Computed values

- (110) Fe₃CoNi surface [P4mm], film 5.2 angstroms in thickness: DFT-HSE06 (remark: doubtful: it includes the strain energy of another functional's geometry) surface energy γ 1.8 J/m2